compound, space group, case, functional, remark, result
Si0.69Al0.31O0.922N0.615 glass, -, -, r²SCAN+rVV10, a learned potential made the glass; this method failed its lab check; its conductivities tend to be low, Allen–Feldman κ at 100 K 0.481 W/(m K); Allen–Feldman κ at 150 K 0.752 W/(m K); Allen–Feldman κ at 200 K 0.956 W/(m K); Allen–Feldman κ at 250 K 1.11 W/(m K); Allen–Feldman κ at 400 K 1.38 W/(m K); Allen–Feldman κ at 500 K 1.47 W/(m K)
tetragonal CaSc2Ga3, P4/mmm, -, DFT-r2SCAN, -, number of electrons in occupied 3d states per Sc atom 1.9; centroid of the occupied Sc 3d PDOS (E_F = 0) -2.04 eV; number of electrons in occupied 4s states per Ga atom 1.3; centroid of the occupied Ga 4s PDOS (E_F = 0) -6.46 eV; number of electrons in occupied 4p states per Ga atom 2.5; centroid of the occupied Ga 4p PDOS (E_F = 0) -2.36 eV
rhombohedral BeMn(BO3)2, R-3, -, r²SCAN+U, -, bulk elastic modulus 197 GPa
AuRhCl4, C2/c, -, r²SCAN+rVV10, -, Rh-site V_zz 2.60 ×10²¹ V/m²; η_Q(Rh) 0.10
triclinic Al2Sn2O5, P-1, -, r²SCAN+rVV10, -, density 5.52 g/cm3; energy above the lowest-energy combination of other phases 62 meV per atom; atomisation energy per atom 5.65 eV per atom
CaMgBiI, P3m1, -, r²SCAN+rVV10, -, magnetic moment 0.0 μB/atom
trigonal ordered Ba0.5Sr0.5AgIn, P-3m1, -, DFT-r2SCAN, -, modulus of rigidity 13.7 GPa; tensile modulus 36.4 GPa; Poisson coefficient 0.33; density 6.06 g/cm3; hydrostatic bulk modulus 32.3 GPa; Ranganathan–Ostoja-Starzewski anisotropy index 0.62
orthorhombic BaCa2(CO3)2F2, Cmcm, F-site vacancy (VF), DFT-HSE06, further charges may be stable, (+1/0) CTL above the VBM 5.39 eV; (+1/0) CTL below the CBM 1.39 eV; (0/−1) CTL above the VBM 6.60 eV; (0/−1) CTL below the CBM 0.18 eV
cubic ordered AlSb0.25As0.75, P-43m, "V(Al) migration, ion charge: 3, path: the easiest", r²SCAN+rVV10 on a learned potential's paths, -, migration energy 1.53 eV
Y3BiSe2, P-3m1, -, r²SCAN+rVV10, -, bulk elastic modulus 76 GPa
tetragonal Sc5GeTe4, I4/m, -, DFT-r2SCAN, -, average QTAIM atomic volume of Sc 12.4 Å^3; average QTAIM atomic volume of Ge 33.5 Å^3; average QTAIM atomic volume of Te 37.9 Å^3
monoclinic ordered In0.125Ga0.875N, Cm, -, r²SCAN+rVV10, -, bulk elastic modulus 191 GPa
La3YIn, Cmcm, -, DFT-r2SCAN, "metallic, and in good metals electrons carry most of the heat", B/G 1.75; longitudinal sound velocity v_L 3.13 km s⁻¹; v_t 1.78 km s⁻¹; mean sound speed 1.98 km s⁻¹; Debye temp. 185 K; κ_min 0.37 W/(m K)
Ge29Sb14Se57 glass (at.%), -, -, r²SCAN+rVV10, a learned potential made the glass, harmonic specific heat at 500 K 0.295 J/(g K); harmonic specific heat at 600 K 0.296 J/(g K)
ZrV2S5Se, Cm, -, r²SCAN+rVV10, -, E_form -1.3 eV per atom
monoclinic Zr8Tc, C2/m, (10-1) face, DFT-r2SCAN, -, specific surface energy 1.7 J/m²
trigonal MnFeGe, P-3m1, -, DFT-r2SCAN, -, modulus of rigidity 56 GPa; tensile modulus 141 GPa
cubic Ba3MgO4, Pm-3m, -, vdW-DF2, -, m_e* 0.23 mₑ
cubic Ti2ZnGa, Fm-3m, -, DFT-r2SCAN, -, free-carrier plasma energy without interband screening 3.33 eV; lowest bulk plasmon energy 15.48 eV; negative of the ratio of the real to the imaginary part of the permittivity at 633 nm 0.09; solar absorptance at zero transmittance 47 %; daylight transmittance of a 10 nm film 25 %; mean interband ε″ (800–2500 nm) 24
orthorhombic ordered Hf0.5Zr0.5PtGa2, Amm2, -, DFT-PBEsol, -, calculated band gap 0.0 eV
rhombohedral SrAl2ZrO6, R32, -, DFT-PBEsol, doubtful, reciprocal of the direction-averaged inverse hole effective mass 1.898 mₑ
rhombohedral Zn3In2Se6, R3, at 300 kelvin, r²SCAN+rVV10, -, phonon frequency at 50% of cumulative κ_lat (grain size 100 nm) 40 1/cm; phonon frequency at 90% of cumulative κ_lat (grain size 100 nm) 73 1/cm
chalcopyrite magnesium germanium diphosphide, -, -, DFT-PBEsol, without LO-TO splitting, highest phonon wavenumber at q = 0 (without LO–TO splitting) 381 1/cm
trigonal Y2RhGa6, P-3m1, -, DFT-r2SCAN, -, E_form -0.6 eV per atom